Simulation summary

r2SCAN predicts that La3Cr2N6 (I4/mmm) has a unit cell volume (Z = 2) of 296.6 Å³ and a volume per atom of 13.48 Å³.
MACE-MPA-0+D3(BJ) (machine-learned potential) predicts that LiAl2BiO6 (R3) has a unit cell volume (hexagonal axes, 30 atoms) of 303.7 Å³.
PBEsol predicts that rhombohedral V2NbC2 (R-3m) has a volume of the unit cell (hexagonal axes) of 163.6 Å³ and a number of formula units Z of 3.
r2SCAN predicts that orthorhombic SnAu4Ag4 (Imm2) has a unit cell volume of 324.5 Å³ and a number of formula units Z of 2.
HSE06+D3 predicts that WZ InP has a volume of the unit cell (Z = 2) of 99.08 Å³.
PET-OMAD-S (machine-learned potential) predicts that NaLi7Se4 (P-43m) has a unit cell volume of 224.4 Å³ and a number of formula units Z of 1.
LDA predicts that orthorhombic SnSiO4 (Cmmm) has a unit-cell volume of 116.2 Å³ and a number of formula units Z of 2.
PBEsol gives triclinic Al5Zn2Ti (P-1) a cell volume (Z = 1) of 125.6 Å³ and a volume per atom of 15.70 Å³.
PBEsol predicts that orthorhombic VTiHf2O8 (Pmm2) has a volume of the unit cell of 148.2 Å³, a number of atoms in the cell of 12 and a volume per atom of 12.35 Å³.
PET-OMAD-S (machine-learned potential) gives trigonal SrCa2O3 (P-3m1) a unit cell volume (6 atoms) of 87.53 Å³ and a volume per atom of 14.59 Å³.
revTPSS predicts that NbNiSi (F-43m) has a conventional cell volume (12 atoms) of 177.1 Å³.
HSEsol gives orthorhombic Fe4CaSrGe4 (Cmmm) a volume of the unit cell (20 atoms) of 361.6 Å³.
MACE-MPA-0 (machine-learned potential) predicts that orthorhombic Zn4Cs4AsP3 (Imm2) has a unit cell volume of 727.0 Å³ and a number of atoms in the cell of 24.
PET-OMAD-S (machine-learned potential) gives Ca5Ag (P4/mmm) a unit cell volume of 209.6 Å³ and a number of formula units Z of 1.
r2SCAN predicts that rhombohedral WLaN3 has a unit-cell volume (hexagonal axes) of 389.1 Å³, a number of formula units Z of 6 and a volume per atom of 12.97 Å³.
r2SCAN predicts that hexagonal Zr5Sb3N (P6_3/mcm) has a unit cell volume (Z = 2) of 354.6 Å³.